Simulation summary

r2SCAN meta-GGA gives intermetallic MgGa9Al2 (P4/mmm) a unscreened plasma energy of free electrons of 9.97 eV, a least unscreened plasma energy over polarisations of 9.35 eV, a lowest plasmon of 13.99 eV, a plasmonic quality −ε1/ε2 at 633 nm of 3.2, a sunlight absorbed by an opaque piece of 7 % and a daylight through a 10 nm film of 8 %.
r2SCAN meta-GGA predicts that Mg5Al (P1) has a shear modulus of 20.6 GPa, a Young's modulus of 53.5 GPa, a Poisson ratio of 0.30, a density of 1.93 g/cm³, a hydrostatic bulk modulus of 44.3 GPa and a universal anisotropy index of 0.16.